Computed values

When K3Ag2Cl6 [I4/mmm, no. 139] is calculated with r2SCAN+rVV10, the plasma frequency is 2.19 eV, the rms Fermi velocity is 6.55 ×10⁵ m/s, the resistivity times mean free path is 66.9 ×10⁻¹⁶ Ω m², the lowest plasma frequency is 0.02 eV, the highest plasma frequency is 2.68 eV and the resistivity times mean free path along best axis is 44.6 ×10⁻¹⁶ Ω m².
We ran DFT-r2SCAN on Sc4TiAl [Cmmm, no. 65] and found that its plasma frequency is 2.48 eV, its rms Fermi velocity is 2.32 ×10⁵ m/s, its resistivity times mean free path is 19.7 ×10⁻¹⁶ Ω m², its lowest plasma frequency is 1.68 eV, its highest plasma frequency is 2.82 eV and its resistivity times mean free path along best axis is 15.4 ×10⁻¹⁶ Ω m².
When Ti2TaS6 [P-31m, no. 162] is calculated with r2SCAN+rVV10, the plasma frequency is 2.88 eV, the rms Fermi velocity is 3.94 ×10⁵ m/s, the resistivity times mean free path is 24.6 ×10⁻¹⁶ Ω m², the lowest plasma frequency is 1.19 eV, the highest plasma frequency is 3.42 eV and the resistivity times mean free path along best axis is 17.6 ×10⁻¹⁶ Ω m².
We ran DFT-r2SCAN on Ca3MgAl [Cmcm, no. 63] and found that its plasma frequency is 3.43 eV, its rms Fermi velocity is 4.70 ×10⁵ m/s, its resistivity times mean free path is 20.9 ×10⁻¹⁶ Ω m², its lowest plasma frequency is 3.32 eV, its highest plasma frequency is 3.63 eV and its resistivity times mean free path along best axis is 19.8 ×10⁻¹⁶ Ω m².
We ran DFT-r2SCAN on Hf2CP [P63/mmc] and found that its plasma frequency is 4.57 eV, its rms Fermi velocity is 5.70 ×10⁵ m/s, its resistivity times mean free path is 13.8 ×10⁻¹⁶ Ω m², its lowest plasma frequency is 2.22 eV, its highest plasma frequency is 5.37 eV and its resistivity times mean free path along best axis is 9.96 ×10⁻¹⁶ Ω m².
When VAlAsO [P4/nmm, no. 129] is calculated with DFT-r2SCAN, the plasma frequency is 2.95 eV, the rms Fermi velocity is 3.42 ×10⁵ m/s, the resistivity times mean free path is 21.7 ×10⁻¹⁶ Ω m², the lowest plasma frequency is 1.51 eV, the highest plasma frequency is 3.45 eV and the resistivity times mean free path along best axis is 17.0 ×10⁻¹⁶ Ω m².
We ran DFT-r2SCAN on Nb3CrMn8 [Cm, no. 8] and found that its plasma frequency is 1.82 eV, its rms Fermi velocity is 1.78 ×10⁵ m/s, its resistivity times mean free path is 29.0 ×10⁻¹⁶ Ω m², its lowest plasma frequency is 1.48 eV, its highest plasma frequency is 1.97 eV and its resistivity times mean free path along best axis is 25.2 ×10⁻¹⁶ Ω m².
We ran DFT-r2SCAN on Ca7MgZn2 [I4/mmm, no. 139] and found that its plasma frequency is 2.65 eV, its rms Fermi velocity is 3.51 ×10⁵ m/s, its resistivity times mean free path is 27.6 ×10⁻¹⁶ Ω m², its lowest plasma frequency is 2.31 eV, its highest plasma frequency is 2.80 eV and its resistivity times mean free path along best axis is 24.1 ×10⁻¹⁶ Ω m².
When Mg3IrCu2 [P-3m1, no. 164] is calculated with DFT-r2SCAN, the plasma frequency is 5.47 eV, the rms Fermi velocity is 7.66 ×10⁵ m/s, the resistivity times mean free path is 13.2 ×10⁻¹⁶ Ω m², the lowest plasma frequency is 5.02 eV, the highest plasma frequency is 5.69 eV and the resistivity times mean free path along best axis is 12.4 ×10⁻¹⁶ Ω m².
When Sr2Pt4AuGe3 [P-4m2, no. 115] is calculated with DFT-r2SCAN, the plasma frequency is 4.42 eV, the rms Fermi velocity is 5.81 ×10⁵ m/s, the resistivity times mean free path is 15.2 ×10⁻¹⁶ Ω m², the lowest plasma frequency is 3.04 eV, the highest plasma frequency is 4.97 eV and the resistivity times mean free path along best axis is 12.1 ×10⁻¹⁶ Ω m².
We ran DFT-r2SCAN on Y3Ag3Ga8 [Immm, no. 71] and found that its plasma frequency is 2.99 eV, its rms Fermi velocity is 5.67 ×10⁵ m/s, its resistivity times mean free path is 33.5 ×10⁻¹⁶ Ω m², its lowest plasma frequency is 2.29 eV, its highest plasma frequency is 3.36 eV and its resistivity times mean free path along best axis is 28.3 ×10⁻¹⁶ Ω m².
We ran DFT-r2SCAN on Ba2Pt4AgSb3 [P-4m2, no. 115] and found that its plasma frequency is 4.03 eV, its rms Fermi velocity is 6.02 ×10⁵ m/s, its resistivity times mean free path is 18.9 ×10⁻¹⁶ Ω m², its lowest plasma frequency is 3.08 eV, its highest plasma frequency is 4.42 eV and its resistivity times mean free path along best axis is 15.5 ×10⁻¹⁶ Ω m².
We ran DFT-r2SCAN on Ti3AuAl2 [P4/mmm] and found that its plasma frequency is 3.86 eV, its rms Fermi velocity is 3.95 ×10⁵ m/s, its resistivity times mean free path is 14.3 ×10⁻¹⁶ Ω m², its lowest plasma frequency is 2.35 eV, its highest plasma frequency is 4.43 eV and its resistivity times mean free path along best axis is 11.3 ×10⁻¹⁶ Ω m².
When RhPdZn4 [C2/m, no. 12] is calculated with DFT-r2SCAN, the plasma frequency is 6.66 eV, the rms Fermi velocity is 8.89 ×10⁵ m/s, the resistivity times mean free path is 10.2 ×10⁻¹⁶ Ω m², the lowest plasma frequency is 4.85 eV, the highest plasma frequency is 7.71 eV and the resistivity times mean free path along best axis is 8.09 ×10⁻¹⁶ Ω m².
We ran DFT-r2SCAN on Sr2NiIr3As4 [P-4m2] and found that its plasma frequency is 3.84 eV, its rms Fermi velocity is 4.50 ×10⁵ m/s, its resistivity times mean free path is 16.6 ×10⁻¹⁶ Ω m², its lowest plasma frequency is 2.33 eV, its highest plasma frequency is 4.41 eV and its resistivity times mean free path along best axis is 12.6 ×10⁻¹⁶ Ω m².
We ran DFT-r2SCAN on Zr2PtSi [Amm2] and found that its plasma frequency is 3.93 eV, its rms Fermi velocity is 3.53 ×10⁵ m/s, its resistivity times mean free path is 11.7 ×10⁻¹⁶ Ω m², its lowest plasma frequency is 2.85 eV, its highest plasma frequency is 4.69 eV and its resistivity times mean free path along best axis is 8.13 ×10⁻¹⁶ Ω m².
We ran DFT-r2SCAN on Li2PdSb [F-43m] and found that its plasma frequency is 6.06 eV, its rms Fermi velocity is 8.52 ×10⁵ m/s and its resistivity times mean free path is 11.7 ×10⁻¹⁶ Ω m².
We ran DFT-r2SCAN on Cu3GaGe [Pmmn, no. 59] and found that its plasma frequency is 6.71 eV, its rms Fermi velocity is 9.50 ×10⁵ m/s, its resistivity times mean free path is 10.8 ×10⁻¹⁶ Ω m², its lowest plasma frequency is 5.90 eV, its highest plasma frequency is 7.19 eV and its resistivity times mean free path along best axis is 9.70 ×10⁻¹⁶ Ω m².
When NbBi [Pmma, no. 51] is calculated with r2SCAN+rVV10, the plasma frequency is 3.74 eV, the rms Fermi velocity is 4.85 ×10⁵ m/s, the resistivity times mean free path is 18.5 ×10⁻¹⁶ Ω m², the lowest plasma frequency is 2.84 eV, the highest plasma frequency is 4.32 eV and the resistivity times mean free path along best axis is 15.3 ×10⁻¹⁶ Ω m².
When CaY2Cu2Al7 [R-3m] is calculated with DFT-r2SCAN, the plasma frequency is 4.09 eV, the rms Fermi velocity is 5.57 ×10⁵ m/s, the resistivity times mean free path is 17.4 ×10⁻¹⁶ Ω m², the lowest plasma frequency is 3.29 eV, the highest plasma frequency is 4.43 eV and the resistivity times mean free path along best axis is 14.5 ×10⁻¹⁶ Ω m².
When CrMn5Ru2 [C2, no. 5] is calculated with DFT-r2SCAN, the plasma frequency is 2.39 eV, the rms Fermi velocity is 2.29 ×10⁵ m/s, the resistivity times mean free path is 21.9 ×10⁻¹⁶ Ω m², the lowest plasma frequency is 1.98 eV, the highest plasma frequency is 2.74 eV and the resistivity times mean free path along best axis is 17.1 ×10⁻¹⁶ Ω m².
We ran DFT-r2SCAN on Sr2MgZn5 [Cmcm, no. 63] and found that its plasma frequency is 3.78 eV, its rms Fermi velocity is 4.70 ×10⁵ m/s, its resistivity times mean free path is 17.4 ×10⁻¹⁶ Ω m², its lowest plasma frequency is 2.94 eV, its highest plasma frequency is 4.34 eV and its resistivity times mean free path along best axis is 13.5 ×10⁻¹⁶ Ω m².
When MnRhAsO6 [P-31c, no. 163] is calculated with r2SCAN+U, the plasma frequency is 1.31 eV, the rms Fermi velocity is 1.29 ×10⁵ m/s, the resistivity times mean free path is 40.7 ×10⁻¹⁶ Ω m², the lowest plasma frequency is 1.30 eV, the highest plasma frequency is 1.31 eV and the resistivity times mean free path along best axis is 40.1 ×10⁻¹⁶ Ω m².
We ran DFT-r2SCAN on La2Co2Br [P-6m2] and found that its plasma frequency is 1.98 eV, its rms Fermi velocity is 2.70 ×10⁵ m/s, its resistivity times mean free path is 38.2 ×10⁻¹⁶ Ω m², its lowest plasma frequency is 0.94 eV, its highest plasma frequency is 2.33 eV and its resistivity times mean free path along best axis is 29.1 ×10⁻¹⁶ Ω m².